Simulation summary

ZnGa2Se4 [P-42m] by r2SCAN with HSE06 band edges => Fermi-level limit for hole doping measured upward from the top of the valence band 0.75 eV, depth of the n-type pinning level below EC 0.22 eV
orthorhombic BaZn₂O₃ [Immm] by r2SCAN with HSE06 band edges => Fermi-level limit for hole doping measured upward from the top of the valence band 0.62 eV, depth of the n-type pinning level below EC 0.21 eV
In2Ge2O7 [Fd-3m] by r2SCAN with HSE06 band edges => Fermi-level limit for hole doping measured upward from the top of the valence band 1.49 eV, depth of the n-type pinning level below EC -0.84 eV
orthorhombic BaIn₂Se₄ [Fddd] by r2SCAN+rVV10 with HSE06 band edges => Fermi-level limit for hole doping measured upward from the top of the valence band 0.09 eV, depth of the n-type pinning level below EC 0.00 eV